DFT results

Within Eliashberg theory (on r2SCAN's linear response, with PBEsol's spin-orbit correction), Zr2Ir3In2 (space group R-3m) is found to have an electronic heat capacity coefficient calculated with r2SCAN, after any correction for spin-orbit interaction of 5.18 mJ/(mol K²), an anisotropic Eliashberg Tc with the r2SCAN functional (incl. SOC correction, if any) of 0.0 K, a r2SCAN electron-phonon coupling constant λ including any spin-orbit correction of 0.16, an isotropic Eliashberg T_c (r2SCAN, SOC-corrected where applicable) of 0.0 K, a λ⟨ω²⟩ of 39.9 meV² and an α²F-weighted log-average phonon energy from r2SCAN, including any correction for SOC of 12.7 meV.
Sr2SnVO6 (space group P21/c) was studied in r2SCAN+U, where its ΔE_f equals -2.73 eV atom⁻¹.
Within r²SCAN, LaZrO2 (space group P1) is found to have a ΔE_f of -2.96 eV atom⁻¹.
Within r²SCAN, double perovskite Ca2ScOsO6 is found to have a shear modulus μ of 90 GPa and an elastic modulus (E) of 230 GPa.